{"compound": "Cu2ZnSiSe2S2", "space_group": "P1", "method": "hybrid DFT (HSE06)", "calculated electronic band gap [eV]": 2.44}
{"compound": "tetragonal Ga₅PSb₄", "space_group": "No. 82", "method": "vdW-DF-cx", "E_f [eV/atom]": -0.16}
{"compound": "monoclinic AgHgPS₄", "space_group": "No. 7", "method": "r2SCAN+SOC", "remark": "doubtful: it includes the strain energy of another functional's geometry", "E_f [eV/atom]": -0.30}
{"compound": "orthorhombic Co₂IrTi₆", "space_group": "No. 71", "method": "DFT (r2SCAN)", "n(Ti 3d) per atom summed over filled states": 2.9, "occupied Ti 3d band center relative to the Fermi level [eV]": -1.78, "n(Co 3d) per atom summed over filled states": 7.9, "occupied Co 3d band center relative to the Fermi level [eV]": -2.24, "n(Ir 5d) per atom summed over filled states": 7.9, "occupied Ir 5d band center relative to the Fermi level [eV]": -3.57}
{"compound": "rhombohedral Ba₂Mg₃Zn", "space_group": "No. 166", "method": "DFT (r2SCAN)", "unscreened intraband plasma energy [eV]": 3.49, "smallest principal value of unscreened ħω_p [eV]": 3.41, "lowest plasmon energy [eV]": 9.07, "Q_LSP (−ε′/ε″) at 633 nm": 0.92, "solar-weighted absorptance of an optically thick sample [%]": 33, "visible light transmission (VLT) through a 10 nm film [%]": 40}
{"compound": "tetragonal AlCr₂SnTi₄", "space_group": "No. 115", "system": "double counting: fixed, bands: pbesol, kelvin: 600", "method": "PBEsol+DMFT at 600 K with a fixed double counting", "magnetic-ion contribution to the states at the poorer edge of the DMFT gap (0 if there is no gap or a wide band sets it) [%]": 0.00}
{"compound": "trigonal Bi₄ScSe₇", "space_group": "No. 164", "method": "rVV10", "E_f [eV/atom]": -0.57}
{"compound": "BaZn3Ge2", "space_group": "C2/m", "method": "DFT (r2SCAN)", "ratio of absorption cross-section to particle volume for a small sphere suspended in water at wavelengths of 400 to 700 nm [μm²/μm³]": 11, "ratio of absorption cross-section to particle volume for a small sphere suspended in water at wavelengths of 700 to 1350 nm [μm²/μm³]": 4.4}